| Formula | Symmetry | Method | Remark | Result |
|---|---|---|---|---|
| In₂AlGaAs₂Sb₂ | Pm, no. 6 | HSE06 hybrid DFT | - | volume of the conventional unit cell 229.2 Å³; number of formula units Z 1 |
| Pt$_{2}$Y$_{2}$SiTe | #160 | DFT-LDA | - | volume of the conventional unit cell (hexagonal axes) 392.4 Å³; number of atoms in the cell 18 |
| Ge$_{3}$PO$_{4}$F$_{3}$ | #146 | optPBE-vdW | - | volume of the conventional unit cell (hexagonal axes) 537.0 Å³; number of atoms in the cell 33 |
| niobium phosphide NbP | #109 | r2SCAN meta-GGA | - | volume of the conventional unit cell (8 atoms) 127.8 Å³ |
| yttrium magnesium copper germanide YMgCu$_{2}$Ge$_{2}$ | #164 | r2SCAN meta-GGA | - | volume of the conventional unit cell 102.8 Å³; number of atoms in the cell 6 |
| cobalt germanide CoGe | #62 | r2SCAN meta-GGA | - | volume of the conventional unit cell (Z = 4) 102.6 Å³; volume per atom 12.83 Å³ |
| calcium bismuth oxide Ca$_{10}$Bi$_{4}$O$_{3}$ | #139 | r²SCAN+rVV10 | - | volume of the conventional unit cell 819.4 Å³; number of formula units Z 2 |
| intermetallic Hf$_{10}$Sn$_{7}$ | #162 | r2SCAN meta-GGA | - | volume of the conventional unit cell (17 atoms) 371.3 Å³; volume per atom 21.84 Å³ |
| intermetallic Cu$_{2}$FeSn | #38 | DFT (PBE) | - | volume of the conventional unit cell (16 atoms) 230.0 Å³ |
| KYO2 | R-3m | r2SCAN meta-GGA | - | volume of the conventional unit cell (hexagonal axes) 192.1 Å³; number of atoms in the cell 12; volume per atom 16.01 Å³ |
| gallium aluminum antimonide Ga$_{3}$Al$_{2}$Sb$_{5}$ | #44 | DFT (PBEsol) | - | volume of the conventional unit cell 577.8 Å³; number of atoms in the cell 20 |
| ZnHfRuO6 | P321 | r²SCAN+rVV10 | - | volume of the conventional unit cell 300.0 Å³; number of atoms in the cell 27; volume per atom 11.11 Å³ |
| yttrium indium aluminum nitride Y$_{2}$In$_{2}$AlN$_{5}$ | #166 | AM05 | - | volume of the conventional unit cell (hexagonal axes) 371.4 Å³; number of atoms in the cell 30 |
| NiTeSe | #156 | PET-OMat-S (machine-learned potential) | - | volume of the conventional unit cell 61.25 Å³; number of formula units Z 1; volume per atom 20.42 Å³ |
| zirconium titanium nitride ZrTi$_{3}$N$_{2}$ | #74 | AM05 | - | volume of the conventional unit cell 312.9 Å³; number of formula units Z 4 |
| iron iodide FeI$_{2}$ | #164 | rev-vdW-DF2 | - | volume of the conventional unit cell (3 atoms) 91.19 Å³ |
| intermetallic Ca$_{2}$LaSc | #99 | DFT-LDA | - | volume of the conventional unit cell 129.3 Å³; number of atoms in the cell 4; volume per atom 32.33 Å³ |
| V$_{2}$LaOF$_{5}$ | #43 | r2SCAN meta-GGA | - | volume of the conventional unit cell (72 atoms) 1045 Å³ |
| cesium rhodium sulfide Cs$_{2}$Rh$_{3}$S$_{6}$ | #12 | r2SCAN meta-GGA | - | volume of the conventional unit cell (22 atoms) 525.1 Å³ |
| MgCu2SiTe3S | Pc | r2SCAN meta-GGA | - | volume of the conventional unit cell 403.3 Å³; number of formula units Z 2 |
| UIr2Si2 | P4/nmm | DFT-LDA | not the ground state | volume of the conventional unit cell (Z = 2) 159.9 Å³ |
| intermetallic SnBi$_{2}$ | #164 | r2SCAN meta-GGA | - | volume of the conventional unit cell (Z = 6) 684.0 Å³ |
| indium aluminum oxide InAlO$_{2}$ | #123 | PBE+D3(BJ) | - | volume of the conventional unit cell 57.00 Å³; number of formula units Z 1 |
| intermetallic TiRhCu$_{4}$ | #216 | HISS | - | volume of the conventional unit cell (Z = 4) 302.1 Å³; volume per atom 12.59 Å³ |